Calculated properties

mitrofanovite Pt3Te4
functional: rev-vdW-DF2
formation energy from the elements: -0.36 eV per atom

tetragonal GaMoO(AsO4)2 [No. 103]
functional: r2SCAN+U
formation energy from the elements: -1.71 eV per atom